With r2SCAN+U and HSE06, we obtain for trigonal V2Ga4O9 [P-3c1] a static dielectric constant κ of 22.7.
Calculations on tetragonal ZnBeGe2As4 [I-4] with r²SCAN yield a static dielectric constant κ of 13.5.
With revPBE+D3, we obtain for tetragonal In2HgTe4 [I-42m] a static dielectric constant κ of 16.8. When it is measured, the static permittivity is 9.64 (defect stannite, single crystal, along c, 300 K, infrared reflectivity).
With r²SCAN, we obtain for tetragonal Al3AgAs2Se2 [P-4m2] a static dielectric constant κ of 9.2.